Simulation summary

tetragonal CaKRbH4 (space group I4mm) | PET-MAD-S 1.6 (machine-learned potential) | conventional cell volume 285.9 Å³ | number of formula units Z 2